DFT results

| Formula | Symmetry | Case | Theory | Remark | γ_surf [J/m2] |
|---|---|---|---|---|---|
| RhZn2Al6 (10-10) | P-62m | film 12.3 angstroms in thickness | r²SCAN | - | 0.94 |
| dizirconium silicide (Zr2Si) | I4/mmm | (100) surface plane, film 3.9 angstroms in thickness | SG4 | doubtful: it includes the strain energy of another functional's geometry | 2.04 |
| Mn3Cu5 (001) | Cmmm | - | r²SCAN | - | 1.63 |
| NiIrO4 (010) | Cmmm | - | r²SCAN | - | 0.77 |
| GdAg3Br6 (22-1) | C2 | - | r2SCAN+rVV10 | perhaps lowered by a distortion | 0.28 |
| La4PdAg3 (110) | P4/mmm | film 5.3 angstroms in thickness | r2SCAN+rVV10 | - | 0.95 |
| anti-rutile dititanium nitride (001) | - | film 6.0 angstroms in thickness | PET-OMat-S (machine-learned potential) | - | 2.54 |
| Ca4SiTe2 (111) | Cc | - | r²SCAN | may be polar | 0.62 |
| Cd2Sn2As3P | C2 | (110) surface | r2SCAN+rVV10 | - | 0.81 |
| C15 NbCo2 | Fd-3m | (210) surface | r²SCAN | - | 2.83 |
| TaVW (010) | Imma | - | r²SCAN | - | 3.48 |
| BaCa2P2 | P-3m1 | (10-10) surface, ending in half a plane of Ba over CaP | r2SCAN+rVV10 | - | 0.90 |